Task: estimate the DFT (PBE) result for AlYN2 (space group R3m).
Answer: static dielectric constant 12.7

Task: estimate the DFT (PBEsol) result for Mg3SrSe4 (space group Pm-3m) (remark: doubtful).
Answer: static dielectric constant 35.2

Task: estimate the DFT (PBEsol) result for CsAuTe (space group Pmma) (-3.6% biaxial strain in the (001) plane, other dimensions held) (remark: doubtful).
Answer: static dielectric constant 10.6

Task: estimate the DFT (PBEsol) result for TaHf2ScO8 (space group I-4) (+1% biaxial strain in the (001) plane).
Answer: static dielectric constant 75.5

Task: estimate the DFT (r2SCAN) result for CaTl4F6 (space group R-3).
Answer: static dielectric constant 15.8

Q: What does DFT (PBEsol) give for GaScMgO4 (space group R3m)?
A: The static dielectric constant is 15.1.

Q: What does DFT (r2SCAN) give for Re2WMg2O12 (space group P21/c)?
A: The static dielectric constant is 4.7.

Task: estimate the r²SCAN+rVV10 result for ScNaRb2F6 (space group Fm-3m).
Answer: static dielectric constant 6.8

Q: What does DFT (PBE) give for cubic aluminium arsenide (-3% biaxial strain in the (001) plane)?
A: The static dielectric constant is 11.4.
Experiment gives unstrained AlAs (zincblende, F-43m) a static permittivity of 10.06.

Q: What does DFT (PBEsol) give for beta-trigermanium tetranitride (space group P63/m) (-1.2% biaxial strain in the (0001) plane)?
A: The static dielectric constant is 10.3.
When Ge3N4 (phase not stated) is measured, the static permittivity is 6.5 (film).

Task: estimate the DFT (r2SCAN) result for Ba4O5 (space group Pm).
Answer: static dielectric constant 23.6

Q: What does PBE+D3(BJ) give for ordered W0.5Mo0.5SSe (space group Cm) (-0.8% uniaxial strain along [010])?
A: The static dielectric constant is 13.3.